Cu5Si (Amm2, No. 38) was studied in r2SCAN, where its energy above hull equals 66 meV/atom, its cohesive energy equals 4.02 eV/atom, its states at Fermi level equals 0.26 per eV per atom, its unenhanced Sommerfeld coefficient equals 3.60 mJ/(mol K²) and its density equals 8.25 g/cm³. In the lab, Cu5Si (cubic, P4332) shows a density of 7.9 g/cm³.
BaMg5Ag2 (Immm, No. 71) was studied in r2SCAN, where its energy above hull equals 25 meV/atom, its cohesive energy equals 2.19 eV/atom, its states at Fermi level equals 0.62 per eV per atom, its unenhanced Sommerfeld coefficient equals 11.68 mJ/(mol K²) and its density equals 3.85 g/cm³.
Pd6Au2Bi (C2/m, No. 12) was studied in r2SCAN, where its energy above hull equals 48 meV/atom, its cohesive energy equals 3.88 eV/atom, its states at Fermi level equals 0.47 per eV per atom, its unenhanced Sommerfeld coefficient equals 9.99 mJ/(mol K²), its density equals 13.8 g/cm³ and its formation energy with spin-orbit coupling equals -0.106 eV/atom.
Mg7Zr (P-6m2) was studied in r2SCAN, where its energy above hull equals 66 meV/atom, its cohesive energy equals 2.15 eV/atom, its states at Fermi level equals 0.57 per eV per atom, its unenhanced Sommerfeld coefficient equals 10.72 mJ/(mol K²) and its density equals 2.41 g/cm³.